Within PBEsol, Mo<sub>3</sub>C<sub>2</sub>P [R32, No. 155] is found to have a bulk modulus of 306 GPa.

TiCrAs<sub>2</sub> (titanium chromium arsenide) [P-3m1, No. 164] was studied in r2SCAN, where its bulk modulus equals 107 GPa.

Within r2SCAN, Y<sub>2</sub>AgSi<sub>2</sub> (yttrium silver silicide) [C2/m, No. 12] is found to have a bulk modulus of 93 GPa.

Within r2SCAN, intermetallic BaAuAl [P2<sub>1</sub>3, No. 198] is found to have a bulk modulus of 51 GPa.

La<sub>5</sub>PtSe<sub>4</sub> (lanthanum platinum selenide) [I4/mmm, No. 139] was studied in r2SCAN+rVV10, where its bulk modulus equals 76 GPa.

Ba<sub>3</sub>VO<sub>5</sub> (barium vanadium oxide) [P4/ncc, No. 130] was studied in r2SCAN+U, where its bulk modulus equals 66 GPa.

Within EAM (force field), intermetallic MoCo<sub>5</sub>PtAl [Amm2, No. 38] is found to have a bulk modulus of 168 GPa.

BaAs<sub>3</sub> (barium arsenide) [C2/m, No. 12] was studied in r2SCAN+rVV10, where its bulk modulus equals 43 GPa.

intermetallic Ag<sub>2</sub>NiCu<sub>2</sub>Al<sub>5</sub> [Cm, No. 8] was studied in MACE-MPA-0 (machine-learned potential), where its bulk modulus equals 102 GPa.

Within HSE06, intermetallic Sr<sub>2</sub>In<sub>6</sub>Sn [P-3m1, No. 164] is found to have a bulk modulus of 39 GPa.

Mg2InBi5 [I4/mmm] was studied in r2SCAN (remark: doubtful: it relaxed to a cell whose proportions differ from the given one's by over 8%), where its bulk modulus equals 48 GPa.

AlB2-type YB<sub>2</sub> was studied in r2SCAN, where its bulk modulus equals 167 GPa.